Calculated properties

According to r2SCAN+rVV10 shifted to the HSE06 gap, zirconium chloronitride (ZrNCl) (R-3m) has a refractive index at 589 nm (across c) of 2.44 and a refractive index at 589 nm (along c) of 2.30.

According to r2SCAN shifted to the HSE06 gap, Pu3InK4O12 (I4/mmm) has a refractive index at 589 nm (across c) of 2.88 and a refractive index at 589 nm (along c) of 2.54.

According to r2SCAN+rVV10 shifted to the HSE06 gap, C12H9BrClN3O3 (Cc) has a refractive index at 589 nm (at 12° from c) of 1.77, a refractive index at 589 nm (along b) of 1.83 and a refractive index at 589 nm (at 41° from a) of 2.16.

According to r2SCAN+rVV10 shifted to the HSE06 gap, In3SbSe6 (P21/m) has a refractive index at 589 nm (nearly perpendicular to the bc plane) of 3.74, a refractive index at 589 nm (along b) of 4.04 and a refractive index at 589 nm (at 8° from c) of 4.40.

At the r2SCAN shifted to the HSE06 gap level, NbAm2ScO6 (P21/c) shows a refractive index at 589 nm (at 17° from c) of 0.75, a refractive index at 589 nm (along b) of 0.80 and a refractive index at 589 nm (at 18° from a) of 0.64.

At the r2SCAN shifted to the HSE06 gap level, Ca2B5O9Br (Pnn2) shows a refractive index at 589 nm (along a) of 1.66, a refractive index at 589 nm (along b) of 1.66 and a refractive index at 589 nm (along c) of 1.67.

At the r2SCAN+U shifted to the HSE06 gap level, K2Ni(H2P2O7)2·2H2O (P-1) shows a refractive index at 589 nm (at 44° from a) of 1.52, a refractive index at 589 nm (at 50° from b) of 1.53 and a refractive index at 589 nm (at 26° from c) of 1.57.

At the r2SCAN+rVV10 shifted to the HSE06 gap level, Na2NiN6H14 (I4/m) shows a refractive index at 589 nm (across c) of 1.67 and a refractive index at 589 nm (along c) of 1.65.

At the r2SCAN shifted to the HSE06 gap level, Y2CrO6 (C2/c) shows a refractive index at 589 nm (along b) of 2.30, a refractive index at 589 nm (at 3° from c) of 2.30 and a refractive index at 589 nm (nearly perpendicular to the bc plane) of 2.37.

According to r2SCAN+rVV10 shifted to the HSE06 gap, SnCdTl2Cl6 (R-3) has a refractive index at 589 nm (across c) of 2.17 and a refractive index at 589 nm (along c) of 2.10.

According to r2SCAN+rVV10 shifted to the HSE06 gap, BiZnO2I (P21/m) has a refractive index at 589 nm (along b) of 2.28, a refractive index at 589 nm (perpendicular to the ab plane) of 2.32 and a refractive index at 589 nm (along a) of 2.44.

At the r2SCAN+rVV10 shifted to the HSE06 gap level, CrGeS3 (P21/m) shows a refractive index at 589 nm (along c) of 4.06, a refractive index at 589 nm (along b) of 5.09 and a refractive index at 589 nm (along a) of 5.56.